Computed values

When Sr6As3P (space group Cm) is calculated with DFT (PBEsol), the conventional cell volume is 620.8 Å³ and the number of formula units Z is 2. When B2 CoGa (space group Pm-3m) is calculated with DFT (r2SCAN), the conventional cell volume is 23.30 Å³ and the number of formula units Z is 1.